DFT results

formula  symmetry  case  theory  vacuum work function [eV]
Fe5Al6  Immm  (001) surface, ending in Fe over 2 Al  DFT (r2SCAN)  4.41
C14 YOs2  P63/mmc  (0001) surface, ending in half a plane of Os over Y  DFT (r2SCAN)  2.65
Ba7Bi3O2 (101)  I4/mmm, #139  outermost layer a half layer of Ba, subsurface BaO  r²SCAN+rVV10  2.52
Ba2GaN  Cmcm  (021) surface  DFT (r2SCAN)  2.06
Ta2Pt (001)  I4/mmm, #139  slab thickness = 12.7 Å  TM  5.11
La5Si3  I4/mcm  (112) surface, ending in half a plane of La over La  DFT (r2SCAN)  2.55
MnIr2Al4 (01-12)  R-3m, #166  -  DFT (r2SCAN)  4.20
NaTi5O4 (0001)  R-3m, #166  -  r²SCAN+rVV10  2.97
Mn3Sn2Ge (10-10)  P6/mmm, #191  outermost layer a half layer of MnGe, subsurface Sn  DFT (r2SCAN)  4.44
La8Ir5Pd (101)  I-4, #82  outermost layer Ir, subsurface La and 2 La  DFT (r2SCAN)  2.81
Ba2BiIr3O12 (001)  C2/m, #12  outermost layer O, subsurface Ir  DFT (r2SCAN)  5.19
Zr4TaN4 (310)  I4/m, #87  -  DFT (r2SCAN)  2.64
K2CoP (010)  Amm2, #38  -  DFT-PBEsol  1.79
Fe3NiAl4 (001)  P4/mmm, #123  outermost layer Al, subsurface Fe, Al and Ni  DFT (r2SCAN)  4.46
Rh2AuSn4  R-3m  (10-11) surface, ending in Sn over Sn and Rh  DFT (r2SCAN)  4.43
Mg4Ir7As6 (100)  Im-3m, #229  outermost layer Mg4Ir2, subsurface As  DFT (r2SCAN)  4.33